V9O22 in #4 / r2SCAN+U / effective density of valence states at 300 K 7.1e+20 per cm³ / distance to the next valence band of its spin 0.00 eV / distance to the valence top of the other spin 1.42 eV
Th2Np2N7 in #227 / r2SCAN / effective density of valence states at 300 K 9.9e+19 per cm³ / distance to the next valence band of its spin 0.00 eV / distance to the valence top of the other spin 0.05 eV